Calculated properties

crystal; symmetry; method; pressure derivative of the highest mode frequency [cm-1/GPa]; γ_i of the highest-frequency mode; minimum of −∂ln ω_i/∂ln V over modes with ω_i ≥ 50 cm-1; elastic bulk modulus [GPa]
ZrVF6; Fm-3m; r2SCAN+U; 9.1; 1.18; -0.9; 82